Calculated properties

[HSE06 + spin-orbit coupling] Ag2InAlO4 (space group P-3m1), holes: Seebeck coefficient at 900 K (doping 1e+18 per cm³) = 853 μV/K, Seebeck coefficient at 900 K (doping 1e+19 per cm³) = 654 μV/K, Seebeck coefficient at 900 K (doping 1e+20 per cm³) = 456 μV/K, Seebeck coefficient at 900 K (doping 1e+21 per cm³) = 256 μV/K
[r²SCAN+rVV10] Y4C2Se (space group R-3m): plasma frequency = 2.36 eV, rms Fermi velocity = 3.47 ×10⁵ m/s, resistivity times mean free path = 31.5 ×10⁻¹⁶ Ω m², lowest plasma frequency = 0.80 eV, highest plasma frequency = 2.83 eV, resistivity times mean free path along best axis = 21.8 ×10⁻¹⁶ Ω m²
[r2SCAN] Sr3Ni3Ga8 (space group Immm): reflectance (450 nm) = 50 %, reflectance (550 nm) = 53 %, reflectance (633 nm) = 57 %, reflectance (650 nm) = 57 %
[r2SCAN] YLiO2 (space group P63/mmc): hole mass (harmonic mean over directions) = 1.393 m_e
[r²SCAN+U+rVV10] CdI2-type cobalt(II) bromide (remark: without LO-TO splitting): top optical phonon = 203 cm-1
[r2SCAN] MgCrON (space group P4/mmm): resistivity times mean free path along worst axis = 273 ×10⁻¹⁶ Ω m²
[r2SCAN] La2MgAu4Zn3 (space group P-4m2): electrons per atom (filled shells, Zn 3d) = 10, band centre from the Fermi level (filled shells, Zn 3d) = -7.47 eV
[r2SCAN] Hf5CoAs3 (space group Pnma) (remark: metallic, and in good metals electrons carry most of the heat): bulk over shear modulus = 1.75, longitudinal sound speed = 4.70 km/s, transverse sound speed = 2.68 km/s, mean sound speed = 2.97 km/s, Debye temperature = 336 K, minimum lattice thermal conductivity = 0.80 W/(m K)
[r2SCAN] Sr2YSbO6(10-14) slab (space group R-3), O-terminated, with O and Sr2YSbO2 beneath, from the bulk band edges: surface electron affinity = 1.76 eV
[r²SCAN+rVV10 shifted to the HSE06 gap] Na4Dy3ScTe8 (space group R-3m): refractive index at 589 nm (across c) = 3.22, refractive index at 589 nm (along c) = 2.80
[BLYP] La3RhSe2, (001) film, about 9 Å thick (on the ordered crystal's own axes): density of states within about 0.2 eV of the Fermi level = 1.181 states/eV per atom
[r2SCAN] CaPd2PtB (space group P4/mmm): interband ε2 (0.5 eV) = 34, interband ε2 (0.75 eV) = 25, interband ε2 (1 eV) = 14, interband ε2 (1.25 eV) = 11, interband ε2 (1.5 eV) = 15, interband ε2 (2 eV) = 25
[r²SCAN+rVV10 with HSE06 band edges] orthorhombic NiSi(111)/monoclinic Li3TaO4(001) stack (remark: this method failed a lab check: a barrier's change between two metals on one substrate): electron barrier = 2.13 eV, hole barrier = 4.03 eV
[r²SCAN+rVV10] La6CBi2N (space group Fm-3m): calculated band gap = 0.00 eV
[r²SCAN+rVV10] WMoTe4 (space group Cmm2) (remark: elastically unstable): elastic constant (C11) = 130 GPa, elastic constant (C12) = 16.3 GPa, elastic constant (C13) = 29.4 GPa, elastic constant (C22) = 37.4 GPa, elastic constant (C23) = 7.0 GPa, elastic constant (C33) = 130 GPa
[r²SCAN+rVV10] C4H2F2N2O3 (space group P212121): distance to the next valence band = 0.00 eV